PET-OMAD-S (machine-learned potential) predicts that W2GeSiO8 [Pmmm, No. 47] has a unit cell volume of 120.5 Å³ and a number of formula units Z of 1. r²SCAN predicts that In2LuRbI6 [R3, No. 146] has a unit cell volume (hexagonal axes, 30 atoms) of 1427 Å³.